First-principles data

Within HSE06, Na4Be4As3P in Imm2 is found to have a unit cell volume (24 atoms) of 439.9 Å³ and a volume per atom of 18.33 Å³.

Within PET-OMat-S (machine-learned potential), Na$_{2}$MoWIn$_{4}$F$_{12}$ in I4/mmm is found to have a volume of the conventional unit cell of 686.5 Å³ and a number of formula units Z of 2.

Within r2SCAN+rVV10, ZnAl2SnO5 in C2/m is found to have a volume of the unit cell of 1630 Å³ and a number of atoms in the cell of 144.

ZrNi$_{4}$Cu in F$\bar{4}$3m was studied in LDA, where its volume of the conventional unit cell (24 atoms) equals 283.1 Å³.

BaSrCa$_{2}$P$_{2}$O in I4mm was studied in LDA, where its cell volume V (Z = 2) equals 325.2 Å³.

Within PET-OMat-S (machine-learned potential), SrNi2Ge2 in I4/mmm is found to have a cell volume (Z = 2) of 180.9 Å³.

Within PET-OMAD-S (machine-learned potential), thallium hexachlorostannate in Fm$\bar{3}$m is found to have a cell volume (Z = 4) of 964.7 Å³.

Ti$_{3}$VC$_{4}$ in Cmmm was studied in r²SCAN, where its volume of the conventional unit cell equals 156.6 Å³, its number of atoms in the cell equals 16 and its volume per atom equals 9.790 Å³.

Mg$_{2}$Ag$_{3}$In in P$\bar{3}$m1 was studied in r²SCAN, where its cell volume (Z = 1) equals 110.9 Å³ and its volume per atom equals 18.48 Å³.

CuAl$_{2}$AsSe$_{2}$ in I$\bar{4}$m2 was studied in HSE06, where its conventional cell volume (Z = 2) equals 267.2 Å³.

Hf$_{6}$ZnSn$_{2}$ in P$\bar{6}$2m was studied in PBEsol, where its unit cell volume (9 atoms) equals 186.5 Å³ and its volume per atom equals 20.72 Å³.

Within r2SCAN+D3(BJ), HfZrSe$_{10}$ in Amm2 is found to have a volume of the unit cell (24 atoms) of 626.4 Å³.

Sn$_{3}$Ge$_{4}$ in R$\bar{3}$m was studied in PBEsol, where its conventional cell volume (hexagonal axes, 42 atoms) equals 1167 Å³ and its volume per atom equals 27.80 Å³.

Within SG4, Hf8TeSeS2 in Imm2, #44 is found to have a unit cell volume of 482.1 Å³ and a number of formula units Z of 2.

Within PET-OMat-S (machine-learned potential), Hf$_{2}$TaNbWC$_{5}$ in Cm is found to have a cell volume V (20 atoms) of 231.1 Å³ and a volume per atom of 11.55 Å³.

Cs2RbAsF6 in Fm-3m was studied in LDA, where its cell volume equals 768.2 Å³ and its number of atoms in the cell equals 40.

Within PBEsol, Cd$_{2}$Mg$_{2}$S$_{3}$Te in Pmmm is found to have a unit-cell volume of 166.7 Å³ and a number of atoms in the cell of 8.

GaInY$_{2}$As$_{4}$ in P4/mmm was studied in PET-OMAD-S (machine-learned potential), where its unit cell volume (8 atoms) equals 184.0 Å³.

FeCuSn in Cmcm was studied in PBEsol, where its unit cell volume (Z = 4) equals 171.7 Å³.

elemental sulfur in P3$_{1}$21 was studied in PET-MAD-S 1.6+D3(BJ) (machine-learned potential), where its volume of the conventional unit cell equals 74.99 Å³, its number of atoms in the cell equals 3 and its volume per atom equals 25.00 Å³.

InAl$_{3}$ in P$\bar{6}$m2 was studied in PBEsol, where its unit-cell volume equals 75.06 Å³, its number of formula units Z equals 1 and its volume per atom equals 18.77 Å³.

TiMo$_{2}$NbTe$_{8}$ in Pmm2 was studied in r2SCAN+rVV10, where its cell volume V (12 atoms) equals 316.8 Å³ and its volume per atom equals 26.40 Å³.

Within r²SCAN, TbIrGa$_{3}$ in Pnma is found to have a volume of the conventional unit cell (20 atoms) of 372.4 Å³.

Cu$_{2}$SnBi in P$\bar{6}$m2 was studied in r²SCAN, where its cell volume V (Z = 1) equals 80.32 Å³ and its volume per atom equals 20.08 Å³.

Within HSE06, dititanium trioxide in Immm is found to have a cell volume V (10 atoms) of 111.0 Å³ and a volume per atom of 11.10 Å³.

Within PBE0, PtPb in P63/mmc is found to have a conventional cell volume (Z = 2) of 88.28 Å³.

Within LDA, CdZnTe$_{2}$ in R$\bar{3}$m is found to have a volume of the unit cell (hexagonal axes) of 293.3 Å³ and a number of formula units Z of 3.

ZnHgTe$_{2}$ in P4/mmm was studied in r²SCAN (remark: doubtful), where its unit cell volume equals 104.3 Å³ and its number of formula units Z equals 1.

LuFeNS in P4/mmm was studied in r²SCAN (remark: not the ground state), where its cell volume (Z = 1) equals 58.94 Å³ and its volume per atom equals 14.74 Å³.

Within OFR2, ScAgAlSn in Pmmm is found to have a volume of the unit cell (Z = 1) of 76.10 Å³.

Within mBEEF, Sc$_{2}$SnSb in R$\bar{3}$m is found to have a conventional cell volume (hexagonal axes) of 300.7 Å³, a number of atoms in the cell of 12 and a volume per atom of 25.05 Å³.

Ru$_{2}$Co$_{2}$Ni in P2/m was studied in HSE06 (remark: doubtful), where its unit cell volume equals 127.8 Å³ and its number of formula units Z equals 2.